First-principles data

[r2SCAN+rVV10] amorphous La43Zr38Hf19 oxide (remark: a learned potential made the glass): material density = 6.477 g/cm^3, Young's modulus = 108.882 GPa, average coordination number of the cations = 6.527, average bond distance = 2.292 Å, per-atom formation energy = -3.722 eV/atom
[r2SCAN+U] Mg3VO4 (space group Pm-3m): D_calc = 4.08 g/cm^3, signed distance to the hull of all other phases (positive above) = 18 meV per atom
[r2SCAN] Pd2S (space group P63/mmc): D_calc = 8.517 g/cm^3, mean distance to the closest neighbouring atom = 2.456 Å, cell parameter a = 3.503 Å, c = 8.985 Å, mean distance d_avg of the 6 nearest atoms from the S site = 2.456 Å
[r2SCAN] Li2AgF6 (space group P21/c): D_calc = 3.76 g/cm^3, signed distance to the hull of all other phases (positive above) = 13 meV per atom, atomisation energy per atom = 3.22 eV/atom
[r2SCAN] ordered MgW0.5Mo0.5N2 (space group Pmmn): D_calc = 8.25 g/cm^3, signed distance to the hull of all other phases (positive above) = -4 meV per atom, atomisation energy per atom = 5.60 eV/atom
[r2SCAN] La3SiN (space group Pm-3m): D_calc = 6.04 g/cm^3, signed distance to the hull of all other phases (positive above) = 46 meV per atom, atomisation energy per atom = 5.19 eV/atom, DOS at the Fermi level = 0.60 per eV per atom
[r2SCAN] BaZnGa2Mg (space group I-4m2): D_calc = 5.135 g/cm^3, mean distance to the closest neighbouring atom = 2.844 Å, cell parameter a = 4.581 Å, c = 11.29 Å, mean distance d_avg of the 4 nearest atoms from the Mg site = 2.746 Å
[r2SCAN] amorphous Ni7B3 alloy (remark: a learned potential made the glass): material density = 8.061 g/cm^3, average coordination number = 11.723, average bond distance = 2.330 Å, per-atom formation energy = -0.151 eV/atom
[r2SCAN+rVV10] amorphous In74Si26 oxide (remark: a learned potential made the glass): material density = 5.830 g/cm^3, Young's modulus = 98.599 GPa, average coordination number of the cations = 5.286, average bond distance = 2.054 Å, per-atom formation energy = -2.125 eV/atom
[r2SCAN+U] tetragonal spinel MnV2O4 (space group I41/a): D_calc = 4.72 g/cm^3, signed distance to the hull of all other phases (positive above) = -60 meV per atom [lab value: MnV2O4 (cubic spinel, Fd-3m): density 4.7 g/cm³ (pycnometry)]
[r2SCAN+rVV10] a-InGeTe (atomic ratio In:Ge:Te = 10:34:56) (remark: a learned potential made the glass): material density = 5.569 g/cm^3, Young's modulus = 28.489 GPa, average coordination number = 3.020, average bond distance = 2.752 Å, per-atom formation energy = -0.038 eV/atom
[r2SCAN+rVV10] a-GeTeSeS (atomic ratio Ge:Te:Se:S = 37:30:14:19) (remark: a learned potential made the glass): material density = 4.480 g/cm^3, Young's modulus = 20.881 GPa, average coordination number = 2.730, average bond distance = 2.473 Å, per-atom formation energy = -0.096 eV/atom
[r2SCAN] Sc2RhO5 (space group C2/c): D_calc = 5.07 g/cm^3, signed distance to the hull of all other phases (positive above) = 96 meV per atom, atomisation energy per atom = 6.14 eV/atom, DOS at the Fermi level = 0.10 per eV per atom
[r2SCAN] Cs2NiO3 (space group Cmcm): D_calc = 4.65 g/cm^3, signed distance to the hull of all other phases (positive above) = 63 meV per atom, atomisation energy per atom = 3.64 eV/atom
[r2SCAN+rVV10] Y2RhAg (space group P4/mmm): D_calc = 7.48 g/cm^3, signed distance to the hull of all other phases (positive above) = 3 meV per atom, atomisation energy per atom = 5.01 eV/atom, DOS at the Fermi level = 0.58 per eV per atom
[r2SCAN+U] Ti2V2O7 (space group C2/m): D_calc = 3.86 g/cm^3, signed distance to the hull of all other phases (positive above) = 89 meV per atom